Calculated properties

Compound	Space group	Method	Result
Ba₆Lu₂Mo₃O₁₈	R-3m	DFT-r2SCAN	distance to the convex hull 0.0 meV per atom; E_coh 6.09 eV atom⁻¹; ρ 6.92 g/cc
Ag₂PbCdF₈	I-4m2	DFT-r2SCAN	heat of formation -1.88 eV atom⁻¹